Computed values

With r2SCAN+rVV10, we obtain for InSnGeAs [R3m] a unit cell volume (hexagonal axes) of 340.0 Å³, a number of formula units Z of 3 and a volume per atom of 28.33 Å³.
Calculations on chalcopyrite CuAlSe2 with DFT-PBEsol yield a cell volume V (Z = 4) of 342.6 Å³.
With DFT (r2SCAN), we obtain for BPO3 [R3] a cell volume V (hexagonal axes) of 162.4 Å³, a number of formula units Z of 3 and a volume per atom of 10.83 Å³.
Calculations on AcTiO3 [Pm-3m] with DFT (r2SCAN) yield a cell volume V (Z = 1) of 63.70 Å³.